Simulation summary

We ran r2SCAN+U on monoclinic Ac1 As1 Cr1 O6 (space group C2) and found that its cell volume V (Z = 2) is 232.2 Å³ and its volume per atom is 12.90 Å³.

We ran PBEsol+D3 on tetragonal Al1 Ga3 P4 (space group P-4m2) and found that its cell volume V is 161.8 Å³, its number of formula units Z is 1 and its volume per atom is 20.23 Å³.

When monoclinic O56 Se7 Te16 W1 (space group Cm) is calculated with HSE06+D3, the cell volume is 2413 Å³ and the number of atoms in the cell is 160.

When α-germanium selenide (space group Pnma) is calculated with rVV10, the conventional cell volume (Z = 4) is 200.3 Å³.

When Zn2TaN3 (space group Cmc21) is calculated with DFT-PBEsol, the unit-cell volume (Z = 4) is 298.3 Å³.

When orthorhombic Au3 Gd2 In5 (space group Cmc21) is calculated with DFT-r2SCAN, the unit cell volume is 914.0 Å³ and the number of formula units Z is 4.

We ran DFT-HSE06 on monoclinic Pd3 S3 Se2 Te1 (space group Cm) and found that its volume of the conventional unit cell (18 atoms) is 351.4 Å³.

When orthorhombic Cd1 Cu2 Ge1 S2 Se2 (space group Fmm2) is calculated with DFT-HSE06, the volume of the unit cell (Z = 4) is 695.5 Å³.

When CuAu-ordered Ga0.5In0.5Sb (space group P-4m2) is calculated with DFT-PBEsol, the unit cell volume (4 atoms) is 125.8 Å³.

When Y2Ru5InSi2 (space group P4/mbm) is calculated with DFT-r2SCAN, the conventional cell volume is 329.4 Å³, the number of atoms in the cell is 20 and the volume per atom is 16.47 Å³.

We ran PET-OMAD-S (machine-learned potential) on rhombohedral Mo3 Ti1 (space group R-3m) and found that its cell volume (hexagonal axes) is 183.0 Å³, its number of atoms in the cell is 12 and its volume per atom is 15.25 Å³.

We ran DFT-PBE on orthorhombic Al4 As1 Sb3 (space group Amm2) and found that its unit cell volume is 456.1 Å³, its number of formula units Z is 2 and its volume per atom is 28.51 Å³.

We ran PW91 on Al3NAs2 (space group I-4m2) and found that its unit cell volume (12 atoms) is 218.0 Å³.

We ran vdW-DF-C09 on Ba2ZnO3 (space group P-3m1) and found that its unit-cell volume is 99.60 Å³ and its number of formula units Z is 1.

We ran DFT-PBE on monoclinic Au1 Ca6 Mg1 (space group C2/m) and found that its unit cell volume (Z = 2) is 556.3 Å³.

When Ba3AsClBr2 (space group P4/mmm) is calculated with DFT-HSE06, the cell volume V (Z = 1) is 282.8 Å³ and the volume per atom is 40.40 Å³.